Computed values

We ran MACE-MPA-0 (machine-learned potential) on Ni₂Te [P6₃/mmc] and found that its V/N is 15.5 Å³ per atom.
We ran r2SCAN meta-GGA on In₄AgNi [P4/mmm] and found that its principal component of the electric field gradient at the indium site is -5.81 ×10²¹ V/m², its asymmetry parameter η of the In EFG tensor is 0.67, its size of the In NMR quadrupolar coupling CQ is 109 MHz and its highest In NQR frequency is 17.4 MHz.
We ran r2SCAN meta-GGA on the point defect Zn_Ni in hexagonal close-packed Ni (substituted fraction x = 1/36) and found that its ΔE_sub is -0.40 eV.
When Pd₄Ca₂As₃ [I4̄m2] is calculated with r2SCAN meta-GGA, the imaginary part of the dielectric constant due to interband transitions at 3 eV is 8.6 and the imaginary part of the dielectric constant due to interband transitions at 5 eV is 5.0.
When ScO [P6₃/mmc] is calculated with r2SCAN meta-GGA, the elastic stiffness C11 is 386 GPa, the elastic stiffness C12 is 93.7 GPa, the elastic stiffness C13 is 90.6 GPa, the elastic stiffness C33 is 397 GPa and the elastic stiffness C44 is 110 GPa.
We ran r2SCAN meta-GGA on Ba4IrAg2 [C2/m] and found that its compression modulus is 22 GPa.
When migration of the selenium interstitial in Bi₈Se₉ [R3̄m] (path: the easiest) is calculated with r2SCAN+rVV10 on a learned potential's paths, the migration energy barrier is 0.47 eV.
When the point defect S_O in a-SrTiO₃ is calculated with HSE06 hybrid DFT (remark: this method missed its lab check; a learned potential made the glass; only 2 of 6 sites gave a value), the spread (1σ) across sites of the vertical defect level above Ev for charge +2 to +1 is 0.20 eV.
When NbZrAs [Pmmn] is calculated with r2SCAN meta-GGA, the unscreened Drude plasma frequency ħω_p is 3.82 eV, the smallest principal value of unscreened ħω_p is 3.26 eV, the lowest bulk plasmon energy is 19.53 eV, the absorptance averaged over the solar spectrum in the opaque limit is 42 %, the visible light transmission (VLT) through a 10 nm film is 20 % and the width of the photon-energy range with hyperbolic dispersion is 0.00 eV.
When Ir(001) on CaZrO3(001) (orthorhombic perovskite structure) is calculated with r2SCAN+rVV10 with HSE06 band edges, the n-SBH is 2.51 eV.
We ran HSE06 hybrid DFT on Mn₂Cs₃Br₂Cl₅ [I4/mmm] and found that its max abs(m) in Mn atomic spheres is 4.50 Bohr magnetons.
We ran GGA-PBEsol on IrNbTa₂ [Ama2] and found that its lowest q = 0 optical phonon frequency ν_opt (minus sign if imaginary) is 94.35 1/cm, its λep is 0.370 and its mean free path le of conduction electrons at 300 K is 5.975 nm.
When Ga₂In₃P₂As₃ [Imm2] ((010)-plane biaxial strain: -2.4%) is calculated with PET-OMat-S (machine-learned potential), the V/N is 25.1 Å³ per atom.
We ran r2SCAN with spin–orbit coupling on electrons in KGeON [Pca2₁] and found that its Seebeck coefficient at 300 K and a carrier concentration of 1e+18 cm⁻³ is -366 uV/K, its Seebeck coefficient at 300 K and a carrier concentration of 1e+19 cm⁻³ is -179 uV/K and its Seebeck coefficient at 300 K and a carrier concentration of 1e+20 cm⁻³ is -53 uV/K.
We ran BLYP on α-SnS [Pnma] (+3% biaxial strain in the (100) plane) (remark: doubtful: it relaxed to a cell whose proportions differ from the given one's by over 8%) and found that its theoretical minimum direct band gap is 1.855 eV. As measured, unstrained SnS (orthorhombic, Pnma) has a smallest direct gap of 1.3 eV (approximate).
When SnCuSbSe₃ [P2₁/m] is calculated with HSE06 with spin–orbit coupling, the intrinsic Seebeck coefficient at 300 K is -90 uV/K, the intrinsic Seebeck coefficient at 600 K is -17 uV/K and the intrinsic Seebeck coefficient at 900 K is -4 uV/K.
When amorphous ZrWAl alloy (atomic ratio Zr:W:Al = 54:28:18) is calculated with r2SCAN meta-GGA (remark: a learned potential made the glass), the density is 8.830 g/cm^3, the average number of nearest neighbors per atom is 12.3, the mean bond distance is 3.047 Å and the formation energy is 0.0506 eV per atom.
When Au₃Cu₂Pd₈ [P2/m] is calculated with r2SCAN meta-GGA, the theoretical Eg^SOC is 0.00 eV.
We ran r2SCAN+rVV10 on ordered Mg₀.₇₅Hg₀.₂₅Te [P4̄3m] and found that its isochoric specific heat capacity (298 K) is 0.241 J g⁻¹ K⁻¹.
We ran r2SCAN meta-GGA on Zn₃PtLa [Cmcm] and found that its principal component of the electric field gradient at the lanthanum site is 8.19 ×10²¹ V/m², its size of the La NMR quadrupolar coupling CQ is 40.8 MHz and its highest La NQR frequency is 8.63 MHz.
When NaU2O2Br6 [Immm] is calculated with r2SCAN+rVV10, the largest spin magnetic moment in an atom-centered sphere is 1.27 Bohr magnetons.
When RhWV₂ [P4/mmm] is calculated with HSE06 hybrid DFT, the N(E) within ~0.4 eV of EF is 0.807 states/eV per atom.
When BiInPd₂Ti₂(211) [I4̄2d] (terminated by a half layer of TiIn over Pd and TiIn) is calculated with r2SCAN meta-GGA, the work function Φ is 4.01 eV.
We ran GGA-PBEsol on YScIr [P-62m] (remark: without LO-TO splitting) and found that its highest phonon wavenumber at q = 0 (without LO–TO splitting) is 272 1/cm.